r²SCAN run on orthorhombic intermetallic Ca₃Pd₂Zn₃ in Cmcm finished: unscreened Drude plasma energy = 3.74 eV, lowest unscreened intraband plasma energy over electric-field directions = 2.79 eV, energy of the lowest plasmon mode = 11.05 eV, LSPR quality factor −ε′/ε″ (λ = 633 nm) = 0.75, solar absorptance at zero transmittance = 31 %, visible transmittance T_vis at a film thickness of 10 nm = 36 %
r²SCAN run on Mo3Cr3Si2 in R32 finished: unscreened Drude plasma energy = 4.63 eV, lowest unscreened intraband plasma energy over electric-field directions = 4.55 eV, energy of the lowest plasmon mode = 22.20 eV, solar absorptance at zero transmittance = 38 %, visible transmittance T_vis at a film thickness of 10 nm = 12 %, spectral extent of optical hyperbolicity = 0.00 eV
r²SCAN run on Zr2Ni12P7 in P-6 finished: unscreened Drude plasma energy = 1.61 eV, lowest unscreened intraband plasma energy over electric-field directions = 1.33 eV, energy of the lowest plasmon mode = 21.26 eV, solar absorptance at zero transmittance = 46 %, visible transmittance T_vis at a film thickness of 10 nm = 31 %, spectral extent of optical hyperbolicity = 0.00 eV
r²SCAN run on orthorhombic intermetallic Pd₃In₂Ga₂ in Immm finished: unscreened Drude plasma energy = 6.26 eV, lowest unscreened intraband plasma energy over electric-field directions = 4.98 eV, energy of the lowest plasmon mode = 12.90 eV, LSPR quality factor −ε′/ε″ (λ = 633 nm) = 0.24, solar absorptance at zero transmittance = 36 %, visible transmittance T_vis at a film thickness of 10 nm = 27 %
r²SCAN run on Mg2Ni3Al in P63/mmc finished: unscreened Drude plasma energy = 4.73 eV, lowest unscreened intraband plasma energy over electric-field directions = 3.73 eV, energy of the lowest plasmon mode = 14.48 eV, LSPR quality factor −ε′/ε″ (λ = 633 nm) = 0.54, solar absorptance at zero transmittance = 36 %, visible transmittance T_vis at a film thickness of 10 nm = 31 %
r²SCAN run on rhombohedral yttrium rhodium germanide (Y₂Rh₃Ge) in R3̄m finished: unscreened Drude plasma energy = 4.35 eV, lowest unscreened intraband plasma energy over electric-field directions = 3.47 eV, energy of the lowest plasmon mode = 12.32 eV, LSPR quality factor −ε′/ε″ (λ = 633 nm) = 0.05, solar absorptance at zero transmittance = 39 %, visible transmittance T_vis at a film thickness of 10 nm = 19 %
r2SCAN+U run on Ba2NiTaO6 in Fm-3m finished: unscreened Drude plasma energy = 2.61 eV, energy of the lowest plasmon mode = 1.77 eV, photon-energy span of the clear window above the plasmon = 2.34 eV, solar absorptance at zero transmittance = 70 %, visible transmittance T_vis at a film thickness of 10 nm = 94 %, absorptive part ε_2 of the interband dielectric function averaged from 800 to 2500 nm = 6.0
r²SCAN run on tetragonal barium gallium germanide (Ba₂Ga₇Ge) in P4̄m2 finished: unscreened Drude plasma energy = 5.01 eV, lowest unscreened intraband plasma energy over electric-field directions = 2.11 eV, energy of the lowest plasmon mode = 12.06 eV, solar absorptance at zero transmittance = 38 %, visible transmittance T_vis at a film thickness of 10 nm = 17 %, spectral extent of optical hyperbolicity = 0.00 eV
r²SCAN run on CaAu4Sn5 in Immm finished: unscreened Drude plasma energy = 4.36 eV, lowest unscreened intraband plasma energy over electric-field directions = 3.41 eV, energy of the lowest plasmon mode = 12.10 eV, LSPR quality factor −ε′/ε″ (λ = 633 nm) = 0.48, solar absorptance at zero transmittance = 34 %, visible transmittance T_vis at a film thickness of 10 nm = 25 %
r²SCAN run on hexagonal intermetallic Ti₃Ni₂IrGa₃ in P6̄2m finished: unscreened Drude plasma energy = 2.35 eV, lowest unscreened intraband plasma energy over electric-field directions = 1.33 eV, energy of the lowest plasmon mode = 16.69 eV, solar absorptance at zero transmittance = 46 %, visible transmittance T_vis at a film thickness of 10 nm = 15 %, spectral extent of optical hyperbolicity = 0.00 eV
r²SCAN run on monoclinic intermetallic Mg₂Ag₅ in C2/c finished: unscreened Drude plasma energy = 7.26 eV, lowest unscreened intraband plasma energy over electric-field directions = 6.26 eV, energy of the lowest plasmon mode = 7.59 eV, LSPR quality factor −ε′/ε″ (λ = 633 nm) = 4.3, solar absorptance at zero transmittance = 13 %, visible transmittance T_vis at a film thickness of 10 nm = 42 %
r²SCAN run on cubic intermetallic NbMoFe₄ in F4̄3m finished: unscreened Drude plasma energy = 3.26 eV, energy of the lowest plasmon mode = 9.74 eV, solar absorptance at zero transmittance = 38 %, visible transmittance T_vis at a film thickness of 10 nm = 13 %, absorptive part ε_2 of the interband dielectric function averaged from 800 to 2500 nm = 58
r²SCAN run on cubic intermetallic MgAgAuAl in F4̄3m finished: unscreened Drude plasma energy = 7.77 eV, energy of the lowest plasmon mode = 12.25 eV, LSPR quality factor −ε′/ε″ (λ = 633 nm) = 0.02, solar absorptance at zero transmittance = 28 %, visible transmittance T_vis at a film thickness of 10 nm = 13 %, absorptive part ε_2 of the interband dielectric function averaged from 800 to 2500 nm = 15
r²SCAN run on La2Pd4AgAs3 in P-4m2 finished: unscreened Drude plasma energy = 3.43 eV, lowest unscreened intraband plasma energy over electric-field directions = 2.30 eV, energy of the lowest plasmon mode = 12.86 eV, solar absorptance at zero transmittance = 50 %, visible transmittance T_vis at a film thickness of 10 nm = 33 %, spectral extent of optical hyperbolicity = 0.00 eV
r²SCAN run on MoPt2GeSi2 in Pmc21 finished: unscreened Drude plasma energy = 3.51 eV, lowest unscreened intraband plasma energy over electric-field directions = 2.38 eV, energy of the lowest plasmon mode = 20.64 eV, solar absorptance at zero transmittance = 53 %, visible transmittance T_vis at a film thickness of 10 nm = 26 %, spectral extent of optical hyperbolicity = 0.08 eV
r²SCAN run on tetragonal molybdenum nickel silicide (Mo₉NiSi₆) in I4̄2m finished: unscreened Drude plasma energy = 2.20 eV, lowest unscreened intraband plasma energy over electric-field directions = 1.99 eV, energy of the lowest plasmon mode = 22.74 eV, LSPR quality factor −ε′/ε″ (λ = 633 nm) = 0.10, solar absorptance at zero transmittance = 38 %, visible transmittance T_vis at a film thickness of 10 nm = 19 %